Calculated properties

cesium palladium hydride Cs3PdH5 (P4/mbm) | r²SCAN | unit-cell volume (Z = 2): 419.0 Å³ | volume per atom: 23.28 Å³
scandium indium lead iodide ScInPbI6 (P312) | GGA-PBEsol | unit-cell volume (Z = 1): 375.0 Å³ | volume per atom: 41.67 Å³